First-principles data

- ZnCaBaCs₂Se₄ [Cm, no. 8], +1% (010) biaxial strain: r²SCAN elastic strain energy 0.681 meV/atom, direction-averaged in-plane stress σip (positive for tension) 0.293 GPa
- Co₂Pt₂GeSi₃ [Pm, no. 6], +3.6% shear, axes [001] and [010]: PET-OMAD-S (machine-learned potential) elastic strain energy 5.848 meV/atom, tangential stress 3.877 GPa
- BiCu₂LaO₂Se₂ [P4mm, no. 99], +0.5% (100) biaxial strain: rMS-RPBEl elastic strain energy 0.206 meV/atom, direction-averaged in-plane stress σip (positive for tension) 0.743 GPa
- 4H-stannic sulfide, -1% (0001) biaxial strain: r2SCAN+D3(BJ) elastic strain energy 2.507 meV/atom, direction-averaged in-plane stress σip (positive for tension) -1.709 GPa